Calculated properties

TiNbTe4 (P2/m) by r2SCAN+rVV10 => unscreened plasma energy of free electrons 3.22 eV, least unscreened plasma energy over polarisations 1.05 eV, lowest plasmon 17.73 eV, sunlight absorbed by an opaque piece 58 %, daylight through a 10 nm film 48 %, width of hyperbolic range 0.14 eV
Ca7Ni4Sn13 (P4/m) by r²SCAN => unscreened plasma energy of free electrons 2.65 eV, least unscreened plasma energy over polarisations 2.00 eV, lowest plasmon 13.52 eV, plasmonic quality −ε1/ε2 at 633 nm 0.01, sunlight absorbed by an opaque piece 43 %, daylight through a 10 nm film 22 %
LaAu3Ga4 (P4/mmm) by r²SCAN => unscreened plasma energy of free electrons 5.66 eV, least unscreened plasma energy over polarisations 4.08 eV, lowest plasmon 13.29 eV, plasmonic quality −ε1/ε2 at 633 nm 0.06, sunlight absorbed by an opaque piece 34 %, daylight through a 10 nm film 20 %
LaScAl6 (P-6m2) by r²SCAN => unscreened plasma energy of free electrons 3.83 eV, least unscreened plasma energy over polarisations 3.15 eV, lowest plasmon 14.04 eV, sunlight absorbed by an opaque piece 37 %, daylight through a 10 nm film 13 %, width of hyperbolic range 0.00 eV
Hf2PdAl3 (P63/mmc) by r²SCAN => unscreened plasma energy of free electrons 3.58 eV, least unscreened plasma energy over polarisations 3.00 eV, lowest plasmon 18.20 eV, sunlight absorbed by an opaque piece 44 %, daylight through a 10 nm film 25 %, width of hyperbolic range 0.00 eV
CdBiSb (P1) by r2SCAN+rVV10 => unscreened plasma energy of free electrons 5.67 eV, least unscreened plasma energy over polarisations 3.96 eV, lowest plasmon 12.78 eV, plasmonic quality −ε1/ε2 at 633 nm 0.80, sunlight absorbed by an opaque piece 25 %, daylight through a 10 nm film 17 %
CrRuGa (I4mm) by r²SCAN => unscreened plasma energy of free electrons 3.68 eV, lowest plasmon 20.12 eV, sunlight absorbed by an opaque piece 46 %, daylight through a 10 nm film 16 %, mean interband ε2 from 800 to 2500 nm 22
TiCrAs (P-62m) by r²SCAN => unscreened plasma energy of free electrons 2.00 eV, least unscreened plasma energy over polarisations 1.64 eV, lowest plasmon 20.65 eV, sunlight absorbed by an opaque piece 46 %, daylight through a 10 nm film 20 %, width of hyperbolic range 0.00 eV